PET-OMAD-S (machine-learned potential) gives N₂ScY (P3̄m1) an energy of formation of -1.94 eV/atom.